Computed values

[DFT-r2SCAN] SnSi₂O₆ in No. 15, Sn-119 Mossbauer data: δ(Sn) relative to CaSnO₃ or SnO₂ = -0.07 mm/s, tin quadrupole splitting Δ = 0.44 mm/s, main component Vzz of the EFG tensor at Sn = -4.86 ×10²¹ V/m², EFG asymmetry parameter η at the Sn site = 0.77